DFT results

Within r²SCAN, SrGeF6 (Fm-3m) is found to have a mean electron effective mass of 0.65 electron masses.

Ce2SnAt2 (R-3m) was studied in r²SCAN+rVV10, where its mean electron effective mass equals 0.55 electron masses.

Within r²SCAN, Al₂BNP₂ (Cm) (remark: doubtful) is found to have a mean electron effective mass of 0.32 electron masses.

Within r²SCAN+rVV10, C₉H₁₁O₃N (P1) is found to have a mean electron effective mass of 2.80 electron masses.

NaAgAl₂Te₄ (I4̄) was studied in r²SCAN+rVV10, where its mean electron effective mass equals 0.19 electron masses.

Within TM, Sc₂PbSnO₆ (R3̄) is found to have a mean electron effective mass of 0.86 electron masses.

Cu₂SnI₄ (C2/m) was studied in r²SCAN+rVV10, where its mean electron effective mass equals 0.49 electron masses.

Sr₃MgGe₂ (Ibam) was studied in r²SCAN, where its mean electron effective mass equals 0.38 electron masses.

Within HSE06, Pb₃Sn₂SeTe₄ (R3m) (remark: doubtful) is found to have a mean electron effective mass of 0.13 electron masses.

CaHgF₅ (C2/c) was studied in r²SCAN, where its mean electron effective mass equals 8.60 electron masses.

Within r²SCAN, SrAgInF₆ (P4₂nm) is found to have a mean electron effective mass of 0.55 electron masses.

Within r²SCAN, Na₂MgThS₄ (P2/m) is found to have a mean electron effective mass of 1.00 electron masses.

Within PBEsol, Ca₆HfSe₂S₆ (Fm3̄m) is found to have a mean electron effective mass of 0.52 electron masses.

Within r²SCAN, Ba₄CaZr₅O₁₅ (P4/mmm) is found to have a mean electron effective mass of 0.59 electron masses.

ScPuO4 (R-3m) was studied in r²SCAN, where its mean electron effective mass equals 3.00 electron masses.

Within r²SCAN+rVV10, C₁₂H₁₂Cl₃FN₄O₃S (P1) is found to have a mean electron effective mass of 8.40 electron masses.